Computed values

FeO [#15] was studied in r²SCAN, where its avg. spin mag. moment per Fe (own + induced) equals 3.87 μ_B.
LiYUSe4 [Imma] was studied in r²SCAN+rVV10 shifted to the HSE06 gap, where its long-wavelength limit of the optical refractive index n∞ equals 2.32, its high-frequency dielectric constant equals 5.37, its 589 nm refractive index equals 2.49, its zero-frequency electronic birefringence Δn(0) equals 0.115, its birefringence Δn at 589 nm equals 0.229 and its photon energy at which the direct absorption coefficient reaches 1 μm⁻¹ equals 2.32 eV.
Al4(P2S6)3 [C2] was studied in r²SCAN+rVV10, where its elastic modulus c44 equals 7.3 GPa, its elastic modulus c55 equals 8.3 GPa, its elastic modulus c66 equals 47.3 GPa, its elastic modulus c15 equals 1.7 GPa, its elastic modulus c25 equals -1.8 GPa and its elastic modulus c35 equals 0.2 GPa.
MgCoSnF6 [#149] was studied in HSE, where its size of the largest magnetic moment inside any cobalt atomic sphere equals 2.66 μ_B.
Within M06-SX, LaSCl [#129] is found to have a theoretical Eg of 2.0 eV.
A neutral vanadium vacancy in V2MoB6 [#191] (54-atom cell, from the pure elements) was studied in SevenNet-l3i5 (machine-learned potential), where its defect formation energy equals 1.8 eV.
Within r²SCAN+rVV10 with HSE06 band edges, SrZnO2 (100) [Pnma] deposited on LuNbO4 (010) [C2/c] is found to have a barrier height for holes going from SrZnO2 to LuNbO4 of 1.28 eV and a barrier height for electrons going from LuNbO4 to SrZnO2 of -0.07 eV.
Fe2Sc2O7 [#227] was studied in HSE, where its theoretical spin-resolved band gap (one channel) equals 3.09 eV.
Within PBEsol+DMFT, CrFePt6 [#123] (1 + 1 superlattice) is found to have a theoretical Eg of 0.0 eV.
Within r²SCAN+rVV10, CaAtCl [#12] is found to have an electron affinity (EA) of a single layer of 2.35 eV, a layer thickness between outermost atomic planes of 3.90 Å, a d_interlayer (bulk) of 6.63 Å and a shortest distance between atoms in adjacent layers of 4.02 Å.
Y2Mg3Au4 [#164] was studied in r²SCAN, where its compression modulus equals 77 GPa.
Within r²SCAN, PdIn [#191] is found to have an average DOS within approximately ±0.2 eV of the Fermi level of 0.414 states/eV per atom, an orientationally averaged unscreened plasma frequency of 5.668 eV, a basal-plane Drude plasma energy ħω_p of 3.562 eV, a ħω_p,c of 8.426 eV, a ρ × λ (directional average) of 13.70 10⁻¹⁶ Ω m² and a ρλ figure of merit for basal-plane transport of 26.83 10⁻¹⁶ Ω m².